## Ti2Te (C2/m)
r2SCAN meta-GGA results
ΔE_hull: 33 meV/atom
cohesive energy: 4.44 eV per atom
total density of states (TDOS) at E_F: 0.62 per eV per atom
band value of the electronic specific heat coefficient: 4.38 mJ/(mol K²)
density: 5.97 g cm⁻³
formation energy E_f calculated with spin–orbit coupling (SOC): -0.551 eV per atom

## hcp iridium (Ir) (#194)
r2SCAN meta-GGA results
ΔE_hull: 90 meV/atom
cohesive energy: 7.03 eV per atom
total density of states (TDOS) at E_F: 1.11 per eV per atom
band value of the electronic specific heat coefficient: 2.62 mJ/(mol K²)
density: 22.38 g cm⁻³
formation energy E_f calculated with spin–orbit coupling (SOC): 0.087 eV per atom
experiment: Ir (Fm-3m): Sommerfeld coefficient = 3.27 mJ/(mol K²), density = 22.41 g/cm³ (293 K); Ir (fcc, Fm-3m): cohesive energy = 160 kcal/mol (heat of sublimation)

## La2AgZn (P4/mmm)
r2SCAN meta-GGA results
ΔE_hull: 2 meV/atom
cohesive energy: 3.35 eV per atom
total density of states (TDOS) at E_F: 0.93 per eV per atom
band value of the electronic specific heat coefficient: 8.72 mJ/(mol K²)
density: 6.92 g cm⁻³

## Sr5Ca (#38)
r2SCAN meta-GGA results
ΔE_hull: 0.0 meV/atom
cohesive energy: 1.87 eV per atom
total density of states (TDOS) at E_F: 0.48 per eV per atom
band value of the electronic specific heat coefficient: 6.84 mJ/(mol K²)
density: 2.45 g cm⁻³